Computed values

Calculations on MoAlB MAB phase with r²SCAN yield a total spin moment per formula unit of 0.00 μB. With r2SCAN+rVV10, we obtain for MnAu2 (Cmcm) a total spin moment per formula unit of 0.00 μB. Calculations on LaCu₅Si (No. 11) with r²SCAN yield a total spin moment per formula unit of 0.00 μB. With r²SCAN, we obtain for BaSr₂Cl₆ (No. 139) a total spin moment per formula unit of 0.00 μB. Calculations on Y₅HfN₆ (No. 12) with r²SCAN yield a total spin moment per formula unit of 0.00 μB. With r2SCAN+rVV10, we obtain for KIn₂Br₃ (No. 63) a total spin moment per formula unit of 0.00 μB. Calculations on TiPt₂ (No. 71) with r²SCAN yield a total spin moment per formula unit of 0.00 μB. With vdW-DF2, we obtain for CuFe₃PtNi (No. 6) (remark: another spin order may be lower) a total spin moment per formula unit of 8.82 μB. With r2SCAN+rVV10, we obtain for Bi₃SbTe₆ (No. 166) a total spin moment per formula unit of 0.00 μB. Calculations on Ba2Fe2OSe2F2 (I4/mmm) with GGA-PBEsol (remark: other calculations of this phase find no net moment) yield a total spin moment per formula unit of 7.90 μB. With r²SCAN, we obtain for TiCo₂Ge (No. 221) (remark: another spin order may be lower) a total spin moment per formula unit of 2.0 μB. With r²SCAN, we obtain for NdCdPO (P4/nmm) (remark: 4f moments left out) a total spin moment per formula unit of 0.00 μB. Calculations on La₂NiO₂ (No. 139) with HSE12 (remark: another spin order may be lower) yield a total spin moment per formula unit of 1.0 μB. With r2SCAN+rVV10, we obtain for Cd3ZnSe4 (P-43m) a total spin moment per formula unit of 0.00 μB. Calculations on RhSbS (No. 29) with r2SCAN+rVV10 yield a total spin moment per formula unit of 0.00 μB. Calculations on orthorhombic holmium orthoferrite with r²SCAN (remark: 4f moments left out) yield a total spin moment per formula unit of 0.00 μB.